First-principles data

r2SCAN+rVV10 predicts that BaGeSe<sub>3</sub> (Cmce, #64) has a vibrational contribution to the entropy at 50 K of 39.0 J/(mol K), a vibrational contribution to the entropy at 100 K of 91.5 J/(mol K), a vibrational contribution to the entropy at 200 K of 163.5 J/(mol K), a vibrational contribution to the entropy at 298 K of 210.0 J/(mol K), a vibrational contribution to the entropy at 600 K of 295.0 J/(mol K) and a vibrational contribution to the entropy at 1000 K of 358.5 J/(mol K).